With r²SCAN, we obtain for orthorhombic ordered Ba1.5Sr0.5MgS2Br2 (Amm2, No. 38) a volume of the unit cell of 807.2 Å³ and a number of atoms in the cell of 28.